Calculated properties

We ran DFT (r2SCAN) on FeRu4Al3 (#123) and found that its cell volume is 105.0 Å³ and its number of formula units Z is 1. When Ba2AlGaSn2H2 (#156) is calculated with MACE-MPA-0 (machine-learned potential), the volume of the conventional unit cell is 390.1 Å³ and the number of formula units Z is 2. When In2NP (#160) is calculated with DFT (r2SCAN), the conventional cell volume (hexagonal axes, 12 atoms) is 244.8 Å³. When PtSe (#166) is calculated with optB88-vdW, the volume of the unit cell (hexagonal axes, Z = 6) is 250.8 Å³. When Mg2WFe (#216) is calculated with DFT (r2SCAN), the cell volume is 247.2 Å³ and the number of atoms in the cell is 16. We ran DFT (r2SCAN) on HfZrAuN (#63) and found that its volume of the conventional unit cell (Z = 4) is 252.0 Å³ and its volume per atom is 15.75 Å³. We ran hybrid DFT (HSE06) on Ba3Ca2Nb4O15 (#156) and found that its cell volume V is 328.2 Å³ and its number of formula units Z is 1. We ran r2SCAN+rVV10 on C6N3S2F8 (P-1) and found that its conventional cell volume is 477.3 Å³, its number of atoms in the cell is 38 and its volume per atom is 12.56 Å³. We ran GFN1-xTB (tight binding) on Al4As3P (P-43m) and found that its volume of the unit cell is 172.4 Å³ and its number of formula units Z is 1. When CdBeZn2O4 (#121) is calculated with r2SCAN+rVV10, the unit cell volume is 175.5 Å³ and the number of atoms in the cell is 16. We ran DFT-PBE on Cu (Fm-3m) and found that its volume of the unit cell is 48.72 Å³ and its number of atoms in the cell is 4. When NiPtSi (P-62m) is calculated with DFT-PBEsol, the conventional cell volume (9 atoms) is 116.0 Å³. We ran MACE-MPA-0 (machine-learned potential) on HfTi4Mn (C2/m) and found that its cell volume (12 atoms) is 199.0 Å³. We ran PBE+D3(BJ) on PbGeF8 (C2/m) (remark: doubtful) and found that its conventional cell volume is 276.9 Å³ and its number of formula units Z is 2. When B1 GdAs is calculated with r2SCAN0, the conventional cell volume is 205.1 Å³ and the number of atoms in the cell is 8. When ScFe2P (#225) is calculated with DFT (r2SCAN), the unit cell volume is 185.1 Å³, the number of formula units Z is 4 and the volume per atom is 11.57 Å³. We ran PET-OMat-S (machine-learned potential) on TiWCoAl6 (P2) and found that its unit cell volume (9 atoms) is 135.4 Å³. When antifluorite Na2O is calculated with PBE+D3, the conventional cell volume is 168.2 Å³ and the number of atoms in the cell is 12. When Ba3GeS5 (Pnma) is calculated with hybrid DFT (HSE06), the volume of the conventional unit cell is 1007 Å³ and the number of atoms in the cell is 36. When MnTaV2O8 (Cmmm) is calculated with r2SCAN+U, the cell volume V (Z = 2) is 249.8 Å³. When CsCl-type LiAg is calculated with DFT-PBEsol, the unit cell volume (2 atoms) is 29.99 Å³ and the volume per atom is 15.00 Å³. When BeHg2Te3 (P3m1) is calculated with DFT (r2SCAN), the unit cell volume is 186.3 Å³ and the number of atoms in the cell is 6. We ran rev-vdW-DF2 on VMoSe2Te2 (#187) and found that its unit cell volume (6 atoms) is 135.9 Å³. When Ag2MoO4 (Fd-3m) is calculated with r2SCAN+U+rVV10, the unit cell volume (56 atoms) is 790.2 Å³. We ran DFT (r2SCAN) on Ag3F8 (#14) and found that its unit cell volume is 299.0 Å³, its number of formula units Z is 2 and its volume per atom is 13.59 Å³. We ran MACE-MPA-0 (machine-learned potential) on alumotantite (AlTaO4) and found that its unit cell volume is 248.0 Å³, its number of formula units Z is 4 and its volume per atom is 10.33 Å³. When Li2O (Pnma) is calculated with vdW-DF3-opt1, the cell volume V is 91.24 Å³ and the number of atoms in the cell is 12. We ran DFT (r2SCAN) on InCu2Sn4 (#166) and found that its cell volume (hexagonal axes) is 482.0 Å³, its number of formula units Z is 3 and its volume per atom is 22.95 Å³. We ran PET-OMAD-S (machine-learned potential) on RhAuPb4 (I422) and found that its volume of the unit cell is 280.5 Å³ and its number of formula units Z is 2. We ran PET-OMat-S (machine-learned potential) on In3AlN4 (Pm) and found that its unit cell volume is 116.5 Å³ and its number of formula units Z is 1. We ran DFT-PBE on Zr2Al (#139) and found that its unit cell volume (6 atoms) is 124.7 Å³. When Na2NbVS4 (#187) is calculated with DFT-PBEsol, the conventional cell volume (8 atoms) is 134.0 Å³.